orthorhombic Y-Ag-Al compound Y₂Ag₂Al (Immm, no. 71) by r2SCAN -> Al quadrupolar coupling constant C_Q (absolute value) 3.16 MHz, frequency of the uppermost Al NQR line 0.947 MHz
tetragonal Ti-V-Ir compound TiVIr₂ (P4/mmm, no. 123) by r2SCAN -> interband imaginary permittivity ε″ at 0.5 eV 75, interband imaginary permittivity ε″ at 0.75 eV 38, interband imaginary permittivity ε″ at 1 eV 28, interband imaginary permittivity ε″ at 1.25 eV 24, interband imaginary permittivity ε″ at 1.5 eV 27, interband imaginary permittivity ε″ at 2 eV 30
orthorhombic yttrium copper sulfide (YCuS₂) (Pnma, no. 62) by PET-OMAD-S (machine-learned potential) -> ΔE_f -1.44 eV atom⁻¹
Ca11Si9As16 (P1) by HSE06 -> theoretical minimum direct band gap 1.45 eV, theoretical band-gap energy (incl. SOC) 1.15 eV
Cd2C3 (C2/m), on the lattice of Mg2C3 by HSE06 -> theoretical energy gap 0.54 eV
rhombohedral radium strontium oxide (RaSrO₂) (R3̄m, no. 166) by WC -> theoretical energy gap 2.42 eV
ZnGeP₂(101) [I4̄2d] covered by CuAlS₂(101) [I4̄2d], fit 2 by r²SCAN+rVV10 with dielectric-dependent hybrid r²SCAN band edges (remark: this method missed its lab check) -> valence band offset (film relative to the substrate) -0.83 eV
LaYAg2 (P4/mmm) by HISS+SOC -> electronic density of states near the Fermi level (within about 0.2 eV) 0.566 states/eV per atom, mean Fermi speed 5.836 10⁵ m/s
monoclinic Na₄AlHfSi₂O₁₂P (Cc, no. 9) by r2SCAN -> net magnetization 0.00 Bohr magnetons per atom
trigonal zirconium tungsten carbide (ZrWC₂) (P3, no. 143) by r2SCAN -> electronic density of states near the Fermi level (within about 0.4 eV) 0.397 states/eV per atom
triclinic calcium manganese pyrophosphate (CaMnP₂O₇) (P1̄, no. 2), at 300 kelvin by r²SCAN+U -> third-order force as a percentage of the second-order force for classical thermal displacements 13, 100 × τ_4ph⁻¹/τ_total⁻¹ for heat-carrying modes 12, percentage contribution of tunneling to thermal conductivity 22
tetragonal titanium vanadium oxide (Ti₂VO₆) (P4₂/mnm, no. 136), (110) facet by r²SCAN+U+rVV10 -> E_surf 1.02 J/m²
Sr3Ag2In (P4/mmm) by r2SCAN -> number of electrons in occupied 4d states per Ag atom 9.9, occupied Ag 4d band center relative to the Fermi level -4.83 eV, number of electrons in occupied 5s states per In atom 1.6, occupied In 5s band center relative to the Fermi level -5.06 eV, number of electrons in occupied 5p states per In atom 2.9, occupied In 5p band center relative to the Fermi level -1.07 eV
rhombohedral tricalcium uranate (Ca₃UO₆) (R3̄, no. 148) by r²SCAN+SOC -> r2SCAN+SOC band gap 2.16 eV
triclinic C₁₆H₁₄Cl₂N₄OZn (P1̄, no. 2) by r²SCAN+rVV10 -> mean atoms-in-molecules (AIM) charge on Zn 1.22 e, mean atoms-in-molecules (AIM) charge on C 0.19 e, mean atoms-in-molecules (AIM) charge on O -1.14 e, mean atoms-in-molecules (AIM) charge on N -0.84 e, mean atoms-in-molecules (AIM) charge on Cl -0.69 e
hexagonal Mo-Ir compound MoIr₃ (P6₃/mmc, no. 194), ε_biax = +1.5% in the (0001) plane, all other strains zero by r²SCAN-L -> electronic density of states near the Fermi level (within about 0.2 eV) 0.680 states/eV per atom, strain energy 14.43 meV per atom, direction-averaged in-plane stress σ_ip (positive for tension) 10.69 GPa
tetragonal Ir-Pt compound Ir₅Pt₃ (P4/mmm, no. 123) by PBEsol -> volume 14.4 Å3/atom
RbUBr4 (C2/c) by r²SCAN+U -> μ_0M_s 0.16 T
triclinic sodium lanthanum sulfate (NaLa(SO₄)₂) (P1̄, no. 2), free carriers (electrons) by r²SCAN+SOC (remark: The electrons are so heavy that they may hop rather than move in bands, which the calculation assumes) -> Seebeck coefficient α for a doping density of 1e+18/cm³ at 600 K -899 uV/K, Seebeck coefficient α for a doping density of 1e+19/cm³ at 600 K -700 uV/K, Seebeck coefficient α for a doping density of 1e+20/cm³ at 600 K -502 uV/K, Seebeck coefficient α for a doping density of 1e+21/cm³ at 600 K -302 uV/K
Rh2Pd2Pt (Cmcm) by r2SCAN -> hyperbolic spectral bandwidth Δ(ħω) 0.00 eV, avg. Im ε_inter for λ from 800 to 2500 nm 88
trigonal lithium lanthanum arsenide (Li₃LaAs₂) (P3̄m1, no. 164) by G0W0 with spin-orbit coupling -> theoretical energy gap 0.81 eV
hexagonal zirconium gallium oxide (Zr₅Ga₃O) (P6₃/mcm, no. 193) by r2SCAN -> bulk modulus 136 GPa
Mg2Sc2Cd3Zn (P-4m2) by LDA -> electronic density of states near the Fermi level (within about 0.2 eV) 0.390 states/eV per atom
monoclinic thallium lead hafnium sulfide (Tl₂PbHfS₄) (C2/c, no. 15), at 300 kelvin by r²SCAN+rVV10 -> κ_ph 0.97 W/mK, κ_L (isotopically pure) 0.97 W/mK, lattice thermal conductivity of a polycrystal with 100 nm grains 0.79 W/mK, phonon thermal diffusivity D_ph 0.62 mm²/s, volumetric specific heat at constant volume 1.56 MJ/(m³ K), mode-heat-capacity-weighted average anharmonic linewidth as a percentage of frequency 5.3
tetragonal zircon BiVO4 (I41/amd), +0.8% uniaxial strain along [100] by r2SCAN -> strain energy 0.492 meV per atom, uniaxial normal stress (compression negative) 1.348 GPa
tetragonal AuRb₅O₂Te (P4/mmm, no. 123) by r²SCAN+rVV10 -> energy above hull (E_hull) 0.0 meV per atom, crystal binding energy relative to isolated atoms 2.98 eV atom⁻¹, crystal density 4.37 g/cm^3, ΔE_f with SOC -1.178 eV atom⁻¹
Fm-3m Pd(100) on Ia-3d Y3Al5O12(100) by r²SCAN+rVV10 (remark: this method failed a lab check: work of separation) -> work of separation W_sep 1.35 J/m²
Sr2BiVO6 (Cmc21), at 300 K by r2SCAN -> third-order force as a percentage of the second-order force for classical thermal displacements 15, 100 × τ_4ph⁻¹/τ_total⁻¹ for heat-carrying modes 15, percentage contribution of tunneling to thermal conductivity 18
dittmarite-type KMgPO₄·H₂O, free carriers (electrons) by r²SCAN+SOC -> highest power factor normalised by the relaxation time at 300 K 2.9 ×10¹⁰ W/(m K² s), highest power factor normalised by the relaxation time at 600 K 8.0 ×10¹⁰ W/(m K² s), highest power factor normalised by the relaxation time at 900 K 14 ×10¹⁰ W/(m K² s)
La2Ag4ZnIn3 (Amm2), +6.75% shear strain between [100] and [010] by r2SCAN -> theoretical energy gap 0.00 eV
tetragonal barium copper gold antimonide (Ba₂Cu₃AuSb₄) (P4̄m2, no. 115) by r2SCAN -> electronic DOS at the Fermi energy 0.34 per eV per atom
RbTi2Cl6 (C2/m) by r²SCAN+U+rVV10 -> energy above hull (E_hull) 20 meV per atom, crystal density 2.54 g/cm^3